Calculated properties

compound; symmetry; system; method; remark; result
orthorhombic Ba2SiO4; Pnma, #62; Al on the Si site; HSE06; -; FWHM at room temperature of the luminescence from electron capture by a centre of charge 0 0.69 eV
ZnBe2Se3; Cc, #9; Gd on the Zn site; r2SCAN with HSE06 band edges; -; 300 K emission peak width (FWHM) for capture of a VBM hole by the 0 charge state 0.26 eV
chalcopyrite BeSiN2; -; Li on the Be site; r2SCAN with HSE06 band edges; further charges may be stable; FWHM at room temperature of the luminescence from electron capture by a centre of charge 0 0.66 eV
Cs2ZrF6; P-3m1; Ba on Cs's site; r2SCAN with HSE06 band edges; further charges may be stable; 300 K emission peak width (FWHM) for capture of a VBM hole by the 0 charge state 0.76 eV
SmOF; R-3m, #166; O vacancy; r2SCAN with HSE06 band edges; further charges may be stable; 300 K emission peak width (FWHM) for capture of a VBM hole by the +1 charge state 0.75 eV
ZnMo2O7; P21, #4; Nb on the Mo site, at (0.39, 0.62, 0.34), Wyckoff 2a; r2SCAN with HSE06 band edges; further charges may be stable; FWHM at room temperature of the luminescence from electron capture by a centre of charge 0 0.72 eV
AgScP2S6; P-31c, #163; As on the S site; r2SCAN+rVV10 with HSE06 band edges; -; FWHM at room temperature of the luminescence from electron capture by a centre of charge 0 0.34 eV
barium tetragermanate-type BaSi4O9; P321, #150; Ba vacancy; r2SCAN with HSE06 band edges; further charges may be stable; FWHM at room temperature of the luminescence from electron capture by a centre of charge -1 0.89 eV
tetragonal BaTiO3; -; Al on the Ti site; r2SCAN with HSE06 band edges; By its imaginary polar vibration the perfect crystal would distort at 0 K, and these numbers are for the undistorted form; FWHM at room temperature of the luminescence from electron capture by a centre of charge 0 0.60 eV
BaTi2O5; Pnma, #62; O interstitial; r2SCAN with HSE06 band edges; -; 300 K emission peak width (FWHM) for capture of a VBM hole by the -2 charge state 0.70 eV
SrMgP3O2N5; P21/c, #14; antisite Mg on the Sr sublattice; r2SCAN with HSE06 band edges; -; 300 K emission peak width (FWHM) for capture of a VBM hole by the -1 charge state 0.66 eV
ZnGa2S4; P-42m, #111; S interstitial; r2SCAN with HSE06 band edges; -; FWHM at room temperature of the luminescence from electron capture by a centre of charge +1 0.34 eV
Rb2NaAl6F21; C2, #5; Mg on the Al site, on the 4c site with fractional coordinates (0.19, 0.72, 0.31); r2SCAN with HSE06 band edges; "further charges may be stable; By its imaginary polar vibration the perfect crystal would distort at 0 K, and these numbers are for the undistorted form"; FWHM at room temperature of the luminescence from electron capture by a centre of charge 0 0.82 eV
Al2Si2O7; C2/c, #15; B on the Si site; r2SCAN with HSE06 band edges; further charges may be stable; FWHM at room temperature of the luminescence from electron capture by a centre of charge 0 0.82 eV
HfTiO4; P2/c, #13; Dy on the Hf site; r2SCAN with HSE06 band edges; -; FWHM at room temperature of the luminescence from electron capture by a centre of charge 0 0.62 eV
Rh2O3(II)-type Ga2O3; -; C on the O site, 8d: 0.15, 0.39, 0.4; r2SCAN with HSE06 band edges; further charges may be stable; 300 K emission peak width (FWHM) for capture of a VBM hole by the 0 charge state 0.67 eV
SrZrO3; Pnma, #62; O vacancy, on the 4c site with fractional coordinates (0.48, 0.25, 0.57); DD-RSH-CAM; further charges may be stable; 300 K emission peak width (FWHM) for capture of a VBM hole by the +1 charge state 0.65 eV
Sr2GeO4; Pna21, #33; Ge interstitial; r2SCAN with HSE06 band edges; further charges may be stable; 300 K emission peak width (FWHM) for capture of a VBM hole by the 0 charge state 0.70 eV
PtS2; R-3m, #166; Br on the S site; r2SCAN+rVV10 with HSE06 band edges; -; 300 K emission peak width (FWHM) for capture of a VBM hole by the 0 charge state 0.38 eV
Ba2Mg3F10; C2/m; K on Ba's site, site 4i at 0.11 0 0.72; r2SCAN with HSE06 band edges; further charges may be stable; FWHM at room temperature of the luminescence from electron capture by a centre of charge 0 1.03 eV
zircon-type CaCrO4; -; Ca vacancy; r2SCAN with HSE06 band edges; -; FWHM at room temperature of the luminescence from electron capture by a centre of charge -1 0.50 eV